Computed values

When the 3C-Ag(100)/monoclinic SrBi2O4(100) interface is calculated with r2SCAN+rVV10 (remark: this method failed a lab check: work of separation), the work of separation per unit area is 0.548 J/m^2.
When BiGaF6 (R-3) (+0.5% biaxial strain in the (11-20) plane) is calculated with DFT (r2SCAN) (remark: without LO-TO splitting), the top zone-centre optical mode is 582 cm-1.
When magnesium dititanate (Cmcm) is calculated with DFT (r2SCAN), the shortest Ti–O bond length is 1.67 Å and the shortest Mg–O bond length is 1.98 Å.
We ran r2SCAN+rVV10 on CdMoN2 (P63mc) and found that its incompressibility is 209 GPa.
When NiAs-type SnPt is calculated with DFT (r2SCAN), the ρ (I ∥ a) at 300 K is 6.2 μΩ·cm and the ρ (I ∥ c) at 300 K is 14 μΩ·cm.
We ran hybrid DFT (HSE06) on Mg2AsO4F (Cc) and found that its high-frequency dielectric constant ε_∞ is 2.58, its real part of the refractive index is 1.61, its linear birefringence is 0.027, its reflectivity below the band gap is 0.054 and its electronic polarizability α_e is 7.69 Å³ per formula unit.
When La2YScS6 (P21/c) (at 300 K) is calculated with DFT (r2SCAN), the lattice thermal conductivity is 1.7 W/(m K), the κ_L (isotopically pure) is 1.7 W/(m K), the lattice thermal conductivity κ_L for 100 nm grains is 1.3 W/(m K), the phonon thermal diffusivity is 1.1 mm²/s, the isochoric heat capacity per unit volume is 1.59 MJ/(m³ K) and the mode-heat-capacity-weighted average anharmonic linewidth as a percentage of frequency is 2.5.
When C10H6N2O4 (P-1) is calculated with r2SCAN+rVV10, the shortest C–H bond length is 1.08 Å, the shortest O–N bond length is 1.22 Å and the distance between nearest carbon atoms is 1.37 Å.